Q: What does r²SCAN give for Am4NiCu3 (space group #6)?
A: The states at the Fermi level is 0.78 per eV per atom.

Task: estimate the r²SCAN result for Y2CrN4 (space group P21/m).
Answer: energy above hull 75 meV/atom, cohesive energy 5.70 eV/atom and density 5.09 g/cm³

Q: What does r2SCAN+U give for Mg30MnFeO32 (space group #47)?
A: The mean on site force constant (Mg) is 189 N/m, the mean on site force constant (Mn) is 191 N/m, the mean on site force constant (Fe) is 199 N/m and the mean on site force constant (O) is 196 N/m.

Q: What does r²SCAN give for Sc4C2AsS (space group #187)?
A: The colour CIELAB (L*) is 70, the colour CIELAB (a*) is -3, the colour CIELAB (b*) is -2 and the colour CIELAB (C*) is 4.

Task: estimate the r2SCAN with HSE06 band edges result for a F-site vacancy (VF) in ZnPdF6 (space group #148).
Answer: unpaired electrons (charge +1) 0.00 and unpaired electrons (charge 0) 1

Q: What does r2SCAN+D3(BJ) give for LiNaMoO4 (space group #82)?
A: The lowest optical phonon at the zone centre (negative if imaginary) is 131.6 cm⁻¹, the mean electronic relative permittivity is 2.531, the long-wavelength refractive index (mean over directions) is 1.591 and the birefringence (extraordinary less ordinary index) is 0.035.

Task: estimate the r2SCAN+rVV10 result for AgSbP2S6 (space group P-1).
Answer: rms displacement along one axis at 0 K (Ag) 0.062 Å, rms displacement along one axis at 0 K (Sb) 0.045 Å, rms displacement along one axis at 0 K (P) 0.048 Å and rms displacement along one axis at 0 K (S) 0.057 Å

Task: estimate the r2SCAN + spin-orbit coupling result for TbCu4In (space group #216) (remark: The undoped crystal's own electrons and holes change the coefficient by 10 μV/K or more up to 10²⁰ per cm³ at 300 K, up to 10²¹ at 600 K and up to 10²¹ at 900 K, and the second set's often at heavier doping and lower temperature too. Those values hang on the overlap, and on giving electrons and holes the same relaxation time. r2SCAN can close a real gap. In the DFT code and without spin-orbit coupling, HSE06 gives these bands no gap).
Answer: undoped conductivity over relaxation time (300 K) 19 ×10¹⁸ per Ω m s, undoped conductivity over relaxation time (600 K) 25 ×10¹⁸ per Ω m s and undoped conductivity over relaxation time (900 K) 34 ×10¹⁸ per Ω m s

Task: estimate the r2SCAN+U result for TiNbO4 (space group #109).
Answer: Curie Weiss temperature 1.2 K

Task: estimate the HSE result for ZrPdAg (space group #129).
Answer: density of states within about 0.4 eV of the Fermi level 0.468 states/eV per atom

Q: What does r2SCAN+rVV10 give for Mg5TeSe4 (space group #119)?
A: The density is 3.43 g/cm³, the energy above competing phases is 30 meV/atom and the cohesive energy is 3.59 eV/atom.

Q: What does r²SCAN give for IrRh3 (space group Pmmm)?
A: The density of states within about 0.2 eV of the Fermi level is 1.184 states/eV per atom, the mean Fermi velocity is 4.555 10⁵ m/s, the Drude plasma energy (mean over directions) is 9.137 eV and the resistivity times mean free path, ρλ (mean over directions) is 3.823 10⁻¹⁶ Ω m².

Q: What does HSE give for Rb2Li2SeTe (space group #99)?
A: The mean electron effective mass is 0.26 electron masses.

Task: estimate the r2SCAN+rVV10 result for Cr3Nb5Se20 (space group Pm).
Answer: barrier to sliding 5.10 meV/Å² and barrier to sliding, at the harder gap if there are two 5.10 meV/Å²

Task: estimate the DD-RSH-CAM result for an O self-interstitial (O_{i}) in cubic In2O3.
Answer: transition level above valence band (+2/+1) 1.40 eV, transition level below conduction band (+2/+1) 2.30 eV, transition level above valence band (+1/0) 1.87 eV, transition level below conduction band (+1/0) 1.82 eV, transition level above valence band (0/-2) 3.38 eV and transition level below conduction band (0/-2) 0.31 eV

Q: What does GGA-PBEsol give for CaAl2Te4 (space group #97)?
A: The bulk modulus is 31 GPa.

Task: estimate the r²SCAN result for Mg8IrPt2 (space group C2/m).
Answer: nearest neighbours (Mg–Ir) 2.66 Å and nearest neighbours (Mg–Pt) 2.69 Å

Task: estimate the r²SCAN result for Nb3AlC2 (space group #194).
Answer: rms displacement along one axis at 298 K (Nb) 0.050 Å, rms displacement along one axis at 298 K (Al) 0.082 Å and rms displacement along one axis at 298 K (C) 0.059 Å

Task: estimate the r²SCAN result for CuPS3 (space group #136) (at 600 K).
Answer: median free path (heat carriers) 37 nm, median speed (heat carriers) 2.2 km/s and median lifetime (heat carriers) 13 ps

Task: estimate the r²SCAN result for AgTe2F9 (space group #2).
Answer: bulk modulus 28 GPa

Q: What does RPBE give for the (010) surface of Ba6ZnSnO2 (space group Imm2)?
A: The adsorption energy of N by RPBE is -0.75 eV.

Q: What does HSE06+BSE give for Zn4SeS3Br4 (space group #1)?
A: The binding energy of the lowest direct exciton is 0.767 eV.

Task: estimate the r2SCAN+rVV10 with HSE06 band edges result for a Zn-site vacancy (VZn) in leiteite ZnAs2O4.
Answer: emission width at 300 K (electron capture at charge -1) 0.62 eV

Task: estimate the r2SCAN+D3(BJ) result for C14H12N2O4 (space group #2) (+1.6% biaxial strain in the (001) plane) (remark: doubtful: the cell may not be fully relaxed).
Answer: mean electron effective mass 2.68 electron masses